DFT results

CuNa2S4Si in I-4, no. 82 by r²SCAN => volume of the conventional unit cell (16 atoms) 328.0 Å³
GeHf3O8 in I-42m, no. 121 by HSE => volume of the conventional unit cell 259.0 Å³, number of formula units Z 2